Within hybrid DFT (HSE06), Ir1 Pb2 (Fm-3m) is found to have a unit-cell volume (12 atoms) of 288.0 Å³.
Within DFT (LDA), Fe3 Mn3 Sn2 (P-6m2) is found to have a cell volume V of 102.3 Å³ and a number of formula units Z of 1.
Within PET-OMat-S (machine-learned potential), MnFeTa2O8 (Cm) is found to have a volume of the unit cell of 317.1 Å³ and a number of atoms in the cell of 24.
rock salt silver bromide (Fm-3m) was studied in PW91, where its unit cell volume (Z = 4) equals 197.7 Å³.
Within BLYP, Co4 Hf1 Nb1 Si4 (Cmmm) is found to have a cell volume (20 atoms) of 272.8 Å³ and a volume per atom of 13.64 Å³.
Cu2 Sn2 Y1 Zr1 (P-6m2) was studied in DFT (LDA), where its unit-cell volume (6 atoms) equals 115.1 Å³.
krypton (Kr) (P63/mmc) was studied in PET-OMAD-S+D3(BJ) (machine-learned potential), where its conventional cell volume equals 275.2 Å³ and its number of atoms in the cell equals 2.
GaAl2B2As5 (R3m) was studied in r2SCAN+D4, where its cell volume (hexagonal axes, Z = 3) equals 568.1 Å³ and its volume per atom equals 18.94 Å³.
Within WC, Ga1 Hf2 Sb3 (P-4m2) is found to have a unit cell volume of 129.8 Å³ and a number of formula units Z of 1.
ordered InP0.5As0.5 (P-4m2) was studied in LAK, where its volume of the unit cell (4 atoms) equals 112.9 Å³ and its volume per atom equals 28.23 Å³.
Al4 W1 (Cm) was studied in DFT (r2SCAN), where its unit cell volume (Z = 6) equals 474.0 Å³.
K2 O4 Ti1 (Pbcn) was studied in hybrid DFT (HSE06), where its cell volume equals 418.3 Å³ and its number of atoms in the cell equals 28.
Within DFT (r2SCAN), F2 In1 Tl1 (Amm2) is found to have a cell volume V of 172.8 Å³ and a number of atoms in the cell of 8.
Within DFT (r2SCAN), Ba2Pd6SnP (R-3m) is found to have a unit cell volume (hexagonal axes, 30 atoms) of 665.7 Å³.
Ir1 Mg2 O6 Zn1 (R3) was studied in MACE-MPA-0 (machine-learned potential), where its unit-cell volume (hexagonal axes, Z = 3) equals 328.7 Å³.
Cl8 Cs4 Hg1 Zn1 (Pm) was studied in SevenNet-l3i5 (machine-learned potential) (remark: doubtful: it relaxed to a cell whose proportions differ from the given one's by over 8%), where its unit-cell volume equals 550.0 Å³ and its number of formula units Z equals 1.